Computed values

formula, symmetry, system, method, remark, result
TiCo2NiSi5, P3m1, uniaxially strained by +0.8% along [11-20], GFN1-xTB (tight binding), -, volume 14.1 Å³/atom
YTiO3F, C2/m, -, DFT-r2SCAN, without LO-TO splitting, highest phonon wavenumber at q = 0 (without LO–TO splitting) 777 cm⁻¹
Mg4IrAuIn2, P-6m2, -, DFT-PBEsol, -, lowest Γ-point phonon frequency excluding acoustic modes (imaginary reported as negative) 29.92 cm⁻¹
Li3NbO3, R-3, -, DFT-r2SCAN, -, volume 9.4 Å³/atom
SnZrBr6, R-3, -, DFT-PBEsol, -, lowest Γ-point phonon frequency excluding acoustic modes (imaginary reported as negative) 37.04 cm⁻¹; average high-frequency dielectric constant 6.209; isotropically averaged refractive index n(λ → ∞) 2.492
TaSi2(0001) contact to SnF4(001), -, -, r2SCAN+rVV10 with HSE06 band edges, this method failed a lab check: a barrier's change between two metals on one substrate, Schottky barrier to the conduction band 0.135 eV; Schottky barrier to the valence band 5.41 eV
CdZn2Te3, Cc, substitutional Li impurity at the Cd site, DFT-HSE06, -, ε(0/−1) − Ev 0.06 eV; Ec − ε(0/−1) 1.96 eV
PbBiO2I, I4mm, -, DFT-r2SCAN, -, formation energy per atom -1.21 eV atom⁻¹
ZnGa3As4, I-42m, -, DFT-r2SCAN, -, product of resistivity and electron mean free path along the least favourable axis 23.8 ×10⁻¹⁶ Ω m²
Ba2Ca2Bi2Se, I4/mmm, -, r2SCAN+rVV10, -, modulus of elasticity in shear 22.1 GPa; E 54.5 GPa; Poisson ratio (ν) 0.24; mass per unit volume 5.36 g/cm³; B 34.3 GPa; universal anisotropic index 1.0
K2TlAs, P21/m, -, r2SCAN+rVV10, -, incompressibility 18 GPa
Hf6RuSn2, P-62m, -, DFT-r2SCAN, -, volume 21.1 Å³/atom
Th2OsI2, R-3m, -, r2SCAN+rVV10, -, Th 6d orbital occupancy per atom 2.6; centroid of the occupied Th 6d PDOS (EF = 0) -2.80 eV; Th 5f orbital occupancy per atom 0.6; centroid of the occupied Th 5f PDOS (EF = 0) -2.14 eV; Os 5d orbital occupancy per atom 7.1; centroid of the occupied Os 5d PDOS (EF = 0) -2.31 eV
TlSnCl3, Cmcm, -, r2SCAN + spin-orbit coupling, -, r2SCAN+SOC band gap 2.02 eV
ScNi5, F-43m, -, DFT-r2SCAN, -, μ0M 0.36 T; spin polarisation P(EF) -79 %
VNi2, Cmcm, -, DFT (LDA), doubtful: it includes the strain energy of another functional's geometry, formation energy per atom -0.24 eV atom⁻¹
HfCr3Al2C2, P3m1, -, PET-OMat-S (machine-learned potential), -, incompressibility 143 GPa
Hf2CuAu3, P4/nmm, -, DFT-r2SCAN, -, formation energy per atom -0.46 eV atom⁻¹
Tl2SnO3, Pnma, 300 K, DFT-r2SCAN, -, "single-grain lattice thermal conductivity κl (a axis, 100 nm grain) 0.64 W m-1 K-1; lattice thermal conductivity κL of an individual 100 nm crystallite along the b axis 3.0 W m-1 K-1; lattice thermal conductivity along the c axis within a single 100 nm grain 0.40 W m-1 K-1"
C7H11N3O5, P21, -, r2SCAN+rVV10 shifted to the HSE06 gap, -, long-wavelength index of refraction 1.63; electronic dielectric constant 2.64; index of refraction n for 589 nm light 1.64; Δn (long-wavelength limit) 0.083; birefringence Δn at 589 nm 0.087; Vd 56
glassy B70N30 (ρ = 2.633 g/cm³), -, -, r2SCAN+rVV10, a learned potential made the glass; this method failed its lab check; its conductivities tend to be low, Allen–Feldman thermal conductivity κAF at T = 600 K 2.50 W m-1 K-1
La4RuIr, C2/c, -, DFT-r2SCAN, -, product of resistivity and electron mean free path along the least favourable axis 44.5 ×10⁻¹⁶ Ω m²
Tb3CuSiS7, P63, -, DFT-r2SCAN, 4f levels left out, theoretical smallest direct gap 2.22 eV
Ca2CoNi3Ge4, P-4m2, -, DFT-r2SCAN, -, shortest Co–Ge bond length 2.37 Å; shortest Ni–Ge bond length 2.37 Å; shortest Ca–Ge bond length 3.11 Å